Computed values

Task: estimate the strained cells' stresses (r2SCAN+rVV10) result for As$_2$SeTe$_2$ (space group P2$_1$/c) (temperature: 600, bands: hse06, carriers: electrons, doping: 19).
Answer: longitudinal modulus, as AMSET was given it 36 GPa

Q: What does strained cells' stresses (r2SCAN) give for AgCdCuSiTe$_4$ (space group I$\bar{4}$)?
A: The longitudinal modulus, as AMSET was given it is 74 GPa.

Task: estimate the strained cells' stresses (r2SCAN+U) result for O$_5$Sc$_2$Ti (space group Cmcm) (temperature: 900, bands: hse06, carriers: holes, doping: 19).
Answer: longitudinal modulus, as AMSET was given it 269 GPa

Task: estimate the strained cells' stresses (r2SCAN) result for omeiite (As$_2$Os) (temperature: 300, bands: hse06, carriers: electrons, doping: 19).
Answer: longitudinal modulus, as AMSET was given it 359 GPa

Q: What does strained cells' stresses (r2SCAN) give for Co$_3$Ge$_3$RhSn$_3$Te$_6$ (space group R3)?
A: The longitudinal modulus, as AMSET was given it is 164 GPa.

Q: What does strained cells' stresses (r2SCAN+rVV10) give for CuHfSe$_3$Tl (space group Cmcm) (temperature: 600, bands: hse06, carriers: electrons, doping: 19)?
A: The longitudinal modulus, as AMSET was given it is 83 GPa.

Task: estimate the strained cells' stresses (r2SCAN) result for BaP$_2$Si (space group C2/c).
Answer: longitudinal modulus, as AMSET was given it 103 GPa

Q: What does strained cells' stresses (r2SCAN+rVV10) give for AsCsInSb$_3$ (space group P1) (temperature: 600, bands: hse06, carriers: electrons, doping: 19)?
A: The longitudinal modulus, as AMSET was given it is 32 GPa.